{"compound": "ZnPtSr", "space_group": "Pnma", "method": "r2SCAN", "ΔE_hull [meV atom⁻¹]": 6, "cohesive energy per atom [eV/atom]": 3.75, "electronic density of states at the Fermi level N(E_F) [per eV per atom]": 0.30, "unrenormalized Sommerfeld coefficient γ_0 [mJ/(mol K²)]": 2.10, "density [g/cm^3]": 8.86, "formation energy E_f calculated with spin–orbit coupling (SOC) [eV/atom]": -0.737}
{"compound": "Pt2RhCoLa8", "space_group": "P2/m", "method": "r2SCAN", "ΔE_hull [meV atom⁻¹]": 86, "cohesive energy per atom [eV/atom]": 4.97, "electronic density of states at the Fermi level N(E_F) [per eV per atom]": 0.72, "unrenormalized Sommerfeld coefficient γ_0 [mJ/(mol K²)]": 20.3, "density [g/cm^3]": 7.11, "formation energy E_f calculated with spin–orbit coupling (SOC) [eV/atom]": -0.543}